Ba<sub>3</sub>Sr<sub>2</sub>Nb<sub>4</sub>O<sub>15</sub> (space group P3m1, no. 156) by r2SCAN meta-GGA => unit cell volume (Z = 1) 335.9 Å³, volume per atom 13.99 Å³
Nb4S3Se5 (space group P3m1) by r2SCAN+D3(BJ) => volume of the conventional unit cell 255.4 Å³, number of atoms in the cell 12